DFT results

| Formula | Space group | Theory | Result |
|---|---|---|---|
| ordered ScTe0.25Se0.75 | Pmmm | r²SCAN | visible transmittance T_vis at a film thickness of 10 nm 77 %; hyperbolic bandwidth 0.00 eV; mean imaginary part of the interband dielectric function from 800 to 2500 nm 11 |
| Hf2RhZn | P4/mmm | r²SCAN | Fermi-level DOS including spin-orbit effects 0.52 per eV per atom; E_coh with spin-orbit coupling 5.25 eV atom⁻¹ |